{"formula": "Zn2GaV3O8", "sg": "R-3, rhombohedral", "xc": "r2SCAN+U", "formation enthalpy [eV per atom]": -2.27}
{"formula": "Ti2GaSi", "sg": "P21/c, monoclinic", "xc": "DFT (r2SCAN)", "formation enthalpy [eV per atom]": -0.68}
{"formula": "TaW2ReP4", "sg": "P-6m2", "xc": "DFT (r2SCAN)", "formation enthalpy [eV per atom]": -0.50}
{"formula": "KCaGd4YO5Cl6", "sg": "P3", "xc": "DFT (r2SCAN)", "formation enthalpy [eV per atom]": -3.08}
{"formula": "Sc6ZnAl5", "sg": "Cmmm", "xc": "BEEF-vdW", "remark": "doubtful: it includes the strain energy of another functional's geometry", "formation enthalpy [eV per atom]": -0.45}
{"formula": "La2ZrTiO4N2", "sg": "Pc", "xc": "DFT (r2SCAN)", "formation enthalpy [eV per atom]": -3.01}
{"formula": "Co7CuNi2", "sg": "P3m1, trigonal", "xc": "MACE-MPA-0 (machine-learned potential)", "formation enthalpy [eV per atom]": 0.02}
{"formula": "Ta3Co2Mo4", "sg": "P-3m1, trigonal", "xc": "optB88-vdW", "remark": "doubtful: it includes the strain energy of another functional's geometry", "formation enthalpy [eV per atom]": 0.14}
{"formula": "Ag7AuCd2Sb", "sg": "Cm, monoclinic", "xc": "hybrid DFT (HSE06)", "remark": "doubtful: it includes the strain energy of another functional's geometry", "formation enthalpy [eV per atom]": -0.06}
{"formula": "Y2MnRh2", "sg": "Immm, orthorhombic", "xc": "DFT-PBEsol", "formation enthalpy [eV per atom]": -0.53}
{"formula": "CuxAg1−xAlTe2 (x = 0.125)", "sg": "I-42d, tetragonal", "case": "random substitutional alloy", "xc": "r2SCAN+rVV10", "formation enthalpy [eV per atom]": -0.40}
{"formula": "SrZrAu2Zn2", "sg": "P-3m1, trigonal", "xc": "hybrid DFT (HSE06)", "formation enthalpy [eV per atom]": -0.52}
{"formula": "CsAg5Te3", "sg": "P42/mnm, tetragonal", "xc": "optB86b-vdW", "formation enthalpy [eV per atom]": -0.27}
{"formula": "Sr2SnC3", "sg": "Fmmm, orthorhombic", "xc": "r2SCAN+rVV10", "formation enthalpy [eV per atom]": -0.39}
{"formula": "NaLaCdCl6", "sg": "P-31c, trigonal", "xc": "r2SCAN+rVV10", "formation enthalpy [eV per atom]": -2.16}
{"formula": "In4Al3Sb7", "sg": "R3m", "case": "R3m order with 43% unlike pairs", "xc": "PET-OMat-S (machine-learned potential)", "formation enthalpy [eV per atom]": -0.11}
{"formula": "Ba2SnS4", "sg": "P21/c", "xc": "r2SCAN+rVV10", "formation enthalpy [eV per atom]": -1.71}
{"formula": "DyNiSb2", "sg": "P4/nmm, tetragonal", "xc": "PET-OMat-S (machine-learned potential)", "formation enthalpy [eV per atom]": -0.67}
{"formula": "Sr3PtBi3", "sg": "C2/m, monoclinic", "xc": "r2SCAN+rVV10", "formation enthalpy [eV per atom]": -0.88}
{"formula": "K4OI2", "sg": "I4/mmm, tetragonal", "xc": "r2SCAN+rVV10", "formation enthalpy [eV per atom]": -1.53}
{"formula": "TbRuGa3", "sg": "Pm-3m, cubic", "xc": "DFT (r2SCAN)", "formation enthalpy [eV per atom]": -0.64}
{"formula": "Mg3Au12Ga", "sg": "P4/mmm, tetragonal", "xc": "DFT (r2SCAN)", "formation enthalpy [eV per atom]": -0.30}
{"formula": "V6InSi", "sg": "Pm-3, cubic", "xc": "DFT (r2SCAN)", "formation enthalpy [eV per atom]": -0.18}
{"formula": "Bi2MgTe4", "sg": "R-3m, rhombohedral", "xc": "r2SCAN+rVV10", "formation enthalpy [eV per atom]": -0.47}